Computed values

the 1L ZrSe3/Pt(111) interface was studied in r2SCAN+rVV10 (remark: the sheet didn't stay whole), where its work of adhesion W_adh for rigid separation equals 1.785 J/m^2, its vertical distance between the monolayer and the surface equals 2.417 angstrom, its contact work function equals 5.799 eV and its ΔE_vac on adding the sheet equals -0.826 eV. Within r2SCAN+rVV10, the 1L PdSe2/VN(100) interface is found to have a work of adhesion W_adh for rigid separation of 1.004 J/m^2, a vertical distance between the monolayer and the surface of 2.498 angstrom, a contact work function of 3.776 eV and a ΔE_vac on adding the sheet of 0.580 eV.